Simulation summary

r2SCAN+U predicts that SrCrF6 (C2/m, no. 12) has a ρ_calc of 4.21 g cm⁻³.
DFT-r2SCAN predicts that Hf3SnO8 (P-1) has a ρ_calc of 9.31 g cm⁻³, a decomposition energy (negative if stable) of 41 meV per atom and an E_coh of 7.03 eV per atom.
DFT-r2SCAN gives Pb4Ti3TeO13 (R3m, no. 160) a ρ_calc of 7.81 g cm⁻³, a decomposition energy (negative if stable) of -9 meV per atom and an E_coh of 5.25 eV per atom.
DFT-r2SCAN gives Y3FeAl3Sn2 (P-62m, no. 189) a ρ_calc of 5.44 g cm⁻³.
DFT-r2SCAN predicts that L10 MnGa has a ρ_calc of 7.33 g cm⁻³, a decomposition energy (negative if stable) of -50 meV per atom, an E_coh of 3.27 eV per atom and an electronic DOS g(EF) of 0.33 per eV per atom.
DFT-r2SCAN predicts that Pu5AgHg2 (Cmmm) has a ρ_calc of 13.57 g cm⁻³, a decomposition energy (negative if stable) of -6 meV per atom, an E_coh of 2.72 eV per atom and an electronic DOS g(EF) of 1.46 per eV per atom.
DFT-r2SCAN gives MgCd2Te3 (Imm2, no. 44) a ρ_calc of 5.04 g cm⁻³, a decomposition energy (negative if stable) of 1 meV per atom and an E_coh of 2.51 eV per atom.
DFT-r2SCAN predicts that 4H-silicon carbide has a ρ_calc of 3.22 g cm⁻³, a decomposition energy (negative if stable) of -299 meV per atom and an E_coh of 6.44 eV per atom. In the lab, it shows a density of 3.21 g/cm³ (4-layer polytype, ceramic, sintered, mixed 4H/6H, powder with 0.6 wt% O). In the lab, SiC (phase not stated) shows a cohesive energy of 1227.7 kJ/mol, or 6.3621 eV per atom.
DFT-r2SCAN gives SrAl2C2 (Pnma, no. 62) a ρ_calc of 4.05 g cm⁻³, a decomposition energy (negative if stable) of 87 meV per atom and an E_coh of 4.98 eV per atom.
r2SCAN0 predicts that Ba24AuZr5O36 (P1, no. 1) has a ρ_calc of 6.16 g cm⁻³ and a decomposition energy (negative if stable) of 89 meV per atom.
DFT-r2SCAN gives NaTi3W2N6 (R-3m, no. 166) a ρ_calc of 8.54 g cm⁻³, an E_coh of 6.24 eV per atom and an electronic DOS g(EF) of 0.34 per eV per atom.
DFT-r2SCAN predicts that Ti2BS (P6_3/mmc, no. 194) has a ρ_calc of 4.33 g cm⁻³, a decomposition energy (negative if stable) of 61 meV per atom, an E_coh of 5.85 eV per atom and an electronic DOS g(EF) of 0.53 per eV per atom.